First-principles data

crystal & symmetry & method & electronic specific heat coefficient γ calculated with r2SCAN [mJ/(mol K²)] \\
\hline
Cu$_3$SrAs$_2$ & C2/m, monoclinic & r2SCAN with the coupling to phonons & 5.52 \\
Pb$_5$Pt$_3$Na$_2$ & Cmc2$_1$, orthorhombic & r2SCAN with the coupling to phonons & 19.78 \\
Bi$_2$CoLa$_4$ & I4/mmm, tetragonal & r2SCAN with the coupling to phonons & 19.60 \\